Task: estimate the GGA-PBEsol result for WMoSi3C5 (R3m).
Answer: unit-cell volume (hexagonal axes) 338.4 Å³ and number of formula units Z 3

Task: estimate the GGA-PBEsol result for Ti2Co3Al (Cmmm).
Answer: conventional cell volume (Z = 2) 147.5 Å³ and volume per atom 12.30 Å³

Task: estimate the GGA-PBE result for L10 MnGa (P4/mmm).
Answer: volume of the conventional unit cell (Z = 1) 27.03 Å³

Q: What does CHGNet 0.3.0 (machine-learned potential) give for ScRh4In3 (Pmmm)?
A: The cell volume is 136.6 Å³ and the number of atoms in the cell is 8.

Task: estimate the MACE-MPA-0+D3(BJ) (machine-learned potential) result for Sb4S5 (P2_1) (remark: doubtful: it relaxed to a cell whose proportions differ from the given one's by over 8%).
Answer: volume of the unit cell 477.5 Å³, number of formula units Z 2 and volume per atom 26.53 Å³

Task: estimate the GGA-PBE result for Ta4Cu3Be2Al3 (Amm2).
Answer: cell volume V (24 atoms) 332.9 Å³

Q: What does r2SCAN+rVV10 give for VNb3C2N2 (P3m1)?
A: The cell volume V (8 atoms) is 86.23 Å³.

Task: estimate the r2SCAN meta-GGA result for Sr2CaH6 (P-62m).
Answer: unit-cell volume (Z = 1) 122.0 Å³ and volume per atom 13.56 Å³

Task: estimate the MACE-MPA-0 (machine-learned potential) result for Na2PdSe2 (Cmc2_1).
Answer: unit-cell volume 467.4 Å³ and number of formula units Z 4

Task: estimate the PET-MAD-S 1.6 (machine-learned potential) result for LiAg2Ga (Fm-3m).
Answer: conventional cell volume (16 atoms) 250.4 Å³

Q: What does r2SCAN meta-GGA give for LiRh2OsO6 (Pmn2_1)?
A: The unit cell volume is 210.4 Å³ and the number of formula units Z is 2.

Q: What does r2SCAN meta-GGA give for FrLiHgS2 (I-4m2)?
A: The unit cell volume is 267.4 Å³, the number of atoms in the cell is 10 and the volume per atom is 26.74 Å³.

Q: What does GGA-PBEsol give for CuAu2In4 (R-3m)?
A: The cell volume (hexagonal axes) is 450.1 Å³ and the number of atoms in the cell is 21.

Q: What does AM05 give for Sr2Cu2MgO2S2 (I4/mmm)?
A: The unit-cell volume is 276.3 Å³ and the number of atoms in the cell is 18.

Task: estimate the AM05 result for TaWTiRu (F-43m).
Answer: unit cell volume (16 atoms) 244.9 Å³ and volume per atom 15.31 Å³

Task: estimate the MS-B86bl result for K2GeCl6 (I4/m).
Answer: unit-cell volume 551.3 Å³ and number of atoms in the cell 18

Task: estimate the r2SCAN meta-GGA result for LaHo2Ni2 (C2/m).
Answer: unit cell volume 460.6 Å³ and number of formula units Z 4

Q: What does GFN1-xTB (tight binding) give for 2H-silicon carbide (P6_3mc)?
A: The volume of the unit cell is 45.27 Å³, the number of atoms in the cell is 4 and the volume per atom is 11.32 Å³.

Q: What does r2SCAN meta-GGA give for ordered In0.5Al0.5N (P3m1)?
A: The volume of the conventional unit cell is 103.4 Å³ and the number of atoms in the cell is 8.

Task: estimate the r2SCAN meta-GGA result for Y2NbO5 (C2/m).
Answer: unit-cell volume (32 atoms) 434.2 Å³

Task: estimate the GGA-PBE result for hexagonal gadolinium oxysulfide (P-3m1).
Answer: volume of the unit cell 86.71 Å³ and number of atoms in the cell 5

Q: What does HSE06 hybrid DFT give for BeHg2ZnTe4 (Pmm2)?
A: The unit cell volume is 240.9 Å³ and the number of formula units Z is 1.

Q: What does MACE-MPA-0 (machine-learned potential) give for YP2 (P6/mmm)?
A: The unit cell volume is 55.72 Å³ and the number of formula units Z is 1.

Task: estimate the r2SCAN meta-GGA result for KTaCl6 (potassium hexachlorotantalate(V)) (F-43m).
Answer: volume of the conventional unit cell (Z = 4) 984.6 Å³

Task: estimate the r2SCAN meta-GGA result for Nb4Ni3Ge7 (F222).
Answer: cell volume V 1683 Å³, number of formula units Z 8 and volume per atom 15.03 Å³

Q: What does PET-OMat-S (machine-learned potential) give for TaFe (Cmmm)?
A: The cell volume V is 58.11 Å³ and the number of formula units Z is 2.

Q: What does r2SCAN meta-GGA give for Nb5TcNi2B6 (Cm)?
A: The unit cell volume is 306.6 Å³ and the number of atoms in the cell is 28.

Q: What does HSE06 hybrid DFT give for AlMoO3 (Cm)?
A: The volume of the conventional unit cell (10 atoms) is 102.8 Å³.

Q: What does MACE-MPA-0 (machine-learned potential) give for LiBS2 (I-42d)?
A: The cell volume (Z = 4) is 237.8 Å³.

Task: estimate the r2SCAN meta-GGA result for zinc blende indium phosphide.
Answer: volume of the conventional unit cell (Z = 4) 206.0 Å³ and volume per atom 25.75 Å³

Task: estimate the GGA-PBE result for LuNi2B2C (lutetium nickel borocarbide) (I4/mmm).
Answer: unit cell volume (12 atoms) 127.4 Å³

Q: What does GGA-PBE give for ordered Mg0.5Zn0.5Te (P3m1)?
A: The volume of the unit cell is 128.0 Å³ and the number of atoms in the cell is 4.